Computed values

compound  space group  functional  principal component of the electric field gradient at the calcium site [×10²¹ V/m²]  Ca quadrupolar asymmetry parameter η_Q  abs(C_Q) for Ca [MHz]  highest ν_NQR(Ca) [MHz]
Ir2CaGe4  Pnma, No. 62  DFT (r2SCAN)  1.58  0.48  1.56  0.326